DFT results

HSE06+SOC run on Li2AuTl (space group F-43m), electrons finished: highest power factor over relaxation time (300 K) = 0.0059 ×10¹⁰ W/(m K² s), highest power factor over relaxation time (600 K) = 0.022 ×10¹⁰ W/(m K² s), highest power factor over relaxation time (900 K) = 0.055 ×10¹⁰ W/(m K² s)
r2SCAN+SOC run on olivine LiMgPO4, n-type carriers finished: highest power factor over relaxation time (300 K) = 3.0 ×10¹⁰ W/(m K² s), highest power factor over relaxation time (600 K) = 8.3 ×10¹⁰ W/(m K² s), highest power factor over relaxation time (900 K) = 15 ×10¹⁰ W/(m K² s)
r2SCAN+SOC run on CaSc2S4 (calcium scandium sulfide) (space group Pnma), n-type carriers finished: highest power factor over relaxation time (300 K) = 4.5 ×10¹⁰ W/(m K² s), highest power factor over relaxation time (600 K) = 15 ×10¹⁰ W/(m K² s), highest power factor over relaxation time (900 K) = 28 ×10¹⁰ W/(m K² s)
HSE06+SOC run on SrCaTi2O6 (strontium calcium titanium oxide) (space group Pmc2_1), p-type transport finished: highest power factor over relaxation time (300 K) = 31 ×10¹⁰ W/(m K² s), highest power factor over relaxation time (600 K) = 56 ×10¹⁰ W/(m K² s), highest power factor over relaxation time (900 K) = 67 ×10¹⁰ W/(m K² s)
HSE06+SOC run on SrTeSe2 (space group Pm), n-type carriers finished: highest power factor over relaxation time (with a coefficient of at least 100 microvolt per K, 300 K) = 3.8 ×10¹⁰ W/(m K² s), highest power factor over relaxation time (with a coefficient of at least 100 microvolt per K, 600 K) = 14 ×10¹⁰ W/(m K² s), highest power factor over relaxation time (with a coefficient of at least 100 microvolt per K, 900 K) = 31 ×10¹⁰ W/(m K² s)
r2SCAN+SOC run on CaThBr6 (calcium thorium bromide) (space group Pmma), n-type carriers (remark: The electrons are so heavy that they may hop rather than move in bands, which the calculation assumes) finished: highest power factor over relaxation time (300 K) = 2.4 ×10¹⁰ W/(m K² s), highest power factor over relaxation time (600 K) = 1.8 ×10¹⁰ W/(m K² s), highest power factor over relaxation time (900 K) = 1.7 ×10¹⁰ W/(m K² s)
r2SCAN+SOC run on CuN3 (copper nitride) (space group I4_1/amd), p-type transport (remark: The undoped crystal's own electrons and holes change the coefficient by 10 μV/K or more up to 10¹⁸ per cm³ at 900 K, and the second set's often at heavier doping and lower temperature too. Those values hang on the gap, and on giving electrons and holes the same relaxation time. r2SCAN usually makes a gap too narrow. HSE06 gives these bands a gap of 2.03 eV) finished: highest power factor over relaxation time (300 K) = 7.4 ×10¹⁰ W/(m K² s), highest power factor over relaxation time (600 K) = 26 ×10¹⁰ W/(m K² s), highest power factor over relaxation time (900 K) = 47 ×10¹⁰ W/(m K² s)
r2SCAN+SOC run on Cu2CdIn2Se5 (copper cadmium indium selenide) (space group Cm), p-type transport (remark: The undoped crystal's own electrons and holes change the coefficient by 10 μV/K or more up to 10¹⁹ per cm³ at 300 K, up to 10²⁰ at 600 K and up to 10²⁰ at 900 K, and the second set's often at heavier doping and lower temperature too. Those values, of which some even have their sign reversed, hang on the gap, and on giving electrons and holes the same relaxation time. r2SCAN can close a real gap. HSE06 gives these bands a gap of 0.58 eV) finished: highest power factor over relaxation time (with a coefficient of at least 100 microvolt per K, 600 K) = 11 ×10¹⁰ W/(m K² s)
r2SCAN+SOC run on MgZnTeSe (space group R3m), n-type carriers finished: highest power factor over relaxation time (with a coefficient of at least 100 microvolt per K, 300 K) = 1.6 ×10¹⁰ W/(m K² s), highest power factor over relaxation time (with a coefficient of at least 100 microvolt per K, 600 K) = 17 ×10¹⁰ W/(m K² s)
HSE06+SOC run on CuNbS3 (copper niobium sulfide) (space group Pnma), n-type carriers finished: highest power factor over relaxation time (300 K) = 13 ×10¹⁰ W/(m K² s), highest power factor over relaxation time (600 K) = 25 ×10¹⁰ W/(m K² s), highest power factor over relaxation time (900 K) = 37 ×10¹⁰ W/(m K² s)
r2SCAN+SOC run on InTiSbO6 (space group P-31c), p-type transport (remark: The holes are so heavy that they may hop rather than move in bands, which the calculation assumes) finished: highest power factor over relaxation time (300 K) = 27 ×10¹⁰ W/(m K² s), highest power factor over relaxation time (600 K) = 32 ×10¹⁰ W/(m K² s), highest power factor over relaxation time (900 K) = 33 ×10¹⁰ W/(m K² s)
r2SCAN+SOC run on Ag2Ga2TeSe3 (space group C2), holes (remark: The undoped crystal's own electrons and holes change the coefficient by 10 μV/K or more up to 10¹⁸ per cm³ at 900 K, and the second set's often at heavier doping and lower temperature too. Those values hang on the gap, and on giving electrons and holes the same relaxation time. r2SCAN usually makes a gap too narrow. HSE06 gives these bands a gap of 1.29 eV) finished: highest power factor over relaxation time (300 K) = 8.4 ×10¹⁰ W/(m K² s), highest power factor over relaxation time (600 K) = 23 ×10¹⁰ W/(m K² s), highest power factor over relaxation time (900 K) = 35 ×10¹⁰ W/(m K² s)
r2SCAN+SOC run on BiTeSe (space group C2/m), n-type carriers (remark: The undoped crystal's own electrons and holes change the coefficient by 10 μV/K or more up to 10¹⁹ per cm³ at 300 K, up to 10²⁰ at 600 K and up to 10²⁰ at 900 K, and the second set's often at heavier doping and lower temperature too. Those values, of which some even have their sign reversed, hang on the gap, and on giving electrons and holes the same relaxation time. r2SCAN usually makes a gap too narrow. HSE06 gives these bands a gap of 0.04 eV) finished: highest power factor over relaxation time (with a coefficient of at least 100 microvolt per K, 300 K) = 16 ×10¹⁰ W/(m K² s)
HSE06+SOC run on SnB2O3F2 (space group P31m), n-type carriers finished: highest power factor over relaxation time (300 K) = 13 ×10¹⁰ W/(m K² s), highest power factor over relaxation time (600 K) = 33 ×10¹⁰ W/(m K² s), highest power factor over relaxation time (900 K) = 46 ×10¹⁰ W/(m K² s)
HSE06+SOC run on alpha-NaVO3, n-type carriers (remark: The electrons are so heavy that they may hop rather than move in bands, which the calculation assumes) finished: highest power factor over relaxation time (300 K) = 14 ×10¹⁰ W/(m K² s), highest power factor over relaxation time (600 K) = 16 ×10¹⁰ W/(m K² s), highest power factor over relaxation time (900 K) = 18 ×10¹⁰ W/(m K² s)
r2SCAN+SOC run on BiTeI (space group P3m1), n-type carriers (remark: The undoped crystal's own electrons and holes change the coefficient by 10 μV/K or more up to 10¹⁸ per cm³ at 600 K and up to 10¹⁹ at 900 K, and the second set's often at heavier doping and lower temperature too. Those values hang on the gap, and on giving electrons and holes the same relaxation time. r2SCAN usually makes a gap too narrow. HSE06 gives these bands a gap of 0.44 eV) finished: highest power factor over relaxation time (with a coefficient of at least 100 microvolt per K, 600 K) = 8.6 ×10¹⁰ W/(m K² s)
HSE06+SOC run on BaTe2F10 (space group C2/c), n-type carriers finished: highest power factor over relaxation time (300 K) = 7.5 ×10¹⁰ W/(m K² s), highest power factor over relaxation time (600 K) = 11 ×10¹⁰ W/(m K² s), highest power factor over relaxation time (900 K) = 12 ×10¹⁰ W/(m K² s)
r2SCAN+SOC run on alpha-Nb2C (space group Pnma), n-type carriers (remark: The undoped crystal's own electrons and holes change the coefficient by 10 μV/K or more up to 10²¹ per cm³ at 300 K, up to 10²¹ at 600 K and up to 10²¹ at 900 K, and the second set's often at heavier doping and lower temperature too. Those values hang on the overlap, and on giving electrons and holes the same relaxation time. r2SCAN can close a real gap) finished: highest power factor over relaxation time (300 K) = 9.4 ×10¹⁰ W/(m K² s), highest power factor over relaxation time (600 K) = 27 ×10¹⁰ W/(m K² s), highest power factor over relaxation time (900 K) = 37 ×10¹⁰ W/(m K² s)
r2SCAN+SOC run on C14H16N2O8Zn (space group P-1), p-type transport finished: highest power factor over relaxation time (300 K) = 20 ×10¹⁰ W/(m K² s), highest power factor over relaxation time (600 K) = 35 ×10¹⁰ W/(m K² s), highest power factor over relaxation time (900 K) = 38 ×10¹⁰ W/(m K² s)
HSE06+SOC run on ZnGeN2 (space group P2_1/c), p-type transport finished: highest power factor over relaxation time (300 K) = 11 ×10¹⁰ W/(m K² s), highest power factor over relaxation time (600 K) = 29 ×10¹⁰ W/(m K² s), highest power factor over relaxation time (900 K) = 45 ×10¹⁰ W/(m K² s)
HSE06+SOC run on CaCuN (calcium copper nitride) (space group P4_2/mmc), n-type carriers finished: highest power factor over relaxation time (300 K) = 18 ×10¹⁰ W/(m K² s), highest power factor over relaxation time (600 K) = 37 ×10¹⁰ W/(m K² s), highest power factor over relaxation time (900 K) = 56 ×10¹⁰ W/(m K² s)
HSE06+SOC run on Sr4BiSbO (space group I4mm), holes finished: highest power factor over relaxation time (with a coefficient of at least 100 microvolt per K, 300 K) = 4.2 ×10¹⁰ W/(m K² s)
HSE06+SOC run on Ag2CuTaTe4 (silver copper tantalum telluride) (space group P-42m), n-type carriers finished: highest power factor over relaxation time (with a coefficient of at least 100 microvolt per K, 300 K) = 12 ×10¹⁰ W/(m K² s)
r2SCAN+SOC run on Ca3ZnON2 (space group P4/mmm), holes (remark: The undoped crystal's own electrons and holes change the coefficient by 10 μV/K or more up to 10¹⁹ per cm³ at 900 K, and the second set's often at heavier doping and lower temperature too. Those values hang on the gap, and on giving electrons and holes the same relaxation time. r2SCAN usually makes a gap too narrow. HSE06 gives these bands a gap of 1.47 eV) finished: highest power factor over relaxation time (300 K) = 10 ×10¹⁰ W/(m K² s), highest power factor over relaxation time (600 K) = 23 ×10¹⁰ W/(m K² s), highest power factor over relaxation time (900 K) = 34 ×10¹⁰ W/(m K² s)